DFT results

trigonal GeSb4Te7, uniaxial strain ∥ [1-100]: +2.4%; HISS; computed lowest direct band-gap energy E_dir: 0.465 eV